First-principles data

According to r²SCAN, Na3Cr3SnSe8 (space group R-3m) has a Curie-Weiss temperature θCW of 101 K.